## AgHg2AlS4 in I-42m, Ni on Al's site
the study of a defect (r2SCAN, against HSE06's band edges) results
E_f(defect) at E_F = (E_V + E_C)/2 for the most favorable chemical potentials: 0.76 eV

## Fe2La2S5 in Cmc21, orthorhombic
r2SCAN results
occupied S 3p band centre relative to the VBM: -3.24 eV

## CdCu2GeSSe3 in Cm, monoclinic, substitutional In on the Cd site, in the growth environment that most promotes this defect
r2SCAN with HSE06 band edges results
E_form at the VBM (q = +1): -0.23 eV
E_form at the VBM (q = 0): 0.78 eV

## BaMg2Ag4 in I4/mmm, (101) surface, ending in half a plane of Ba over Mg
r2SCAN results
work function: 2.57 eV

## AuHfMgRu in F-43m, cubic
BEEF-vdW results
heat of formation: -0.39 eV/atom

## PtSSn in Pca21, orthorhombic, temperature: 300
Boltzmann equation in PET-MAD, on a structure that the potential relaxed and DFT didn't results
relative coherence contribution to the lattice thermal conductivity at 300 K (BTE, machine-learned potential): 0.00 %
four-phonon scattering fraction for heat-carrying phonons at 300 K (BTE, MLIP): 5.0 %
phonon mean free path at which the normalized cumulative κ_L reaches 0.5 (BTE with an MLFF, T = 300 K): 118.9 nm
BTE-calculated a-axis lattice thermal conductivity κ_L at T = 300 K using a machine learning potential (MLP): 17.16 W m-1 K-1
κ_ph,b (300 K, MLIP + BTE): 13.86 W m-1 K-1
phonon thermal conductivity along the c axis at 300 K from the BTE with an ML potential: 17.11 W m-1 K-1

## ordered YGa0.2Al0.8 in P4/mmm, tetragonal
r2SCAN results
product of resistivity and electron mean free path along the least favourable axis: 29.4 ×10⁻¹⁶ Ω m²

## AgIr2 in P-3m1, trigonal
r2SCAN results
net spin moment: 0.00 μB per atom

## AlSe3Si in P-31m, trigonal
r2SCAN results
heat of formation: -0.72 eV/atom

## GaHgNi2 in P42/mmc, tetragonal
PBEsol results
average volume per atom: 13.5 Å3/atom

## a-Si0.6La0.4O1.8 deposited on 1L MoS2
r2SCAN results
remark: a learned potential made the glass; this method failed its lab check
volumetric mass density of the gate dielectric: 4.076 g/cm^3
high-frequency dielectric constant of the insulator: 2.962

## AcCl3 (actinium chloride) in P63/m, hexagonal
r2SCAN+rVV10 results
convex hull distance ΔE_hull: 0.0 meV atom⁻¹
E_coh per atom: 4.91 eV/atom
ρ: 4.84 g/cm^3
spin-orbit-corrected formation energy per atom: -2.956 eV/atom
lab value: density 4.81 g/cm³ (printed as specific gravity)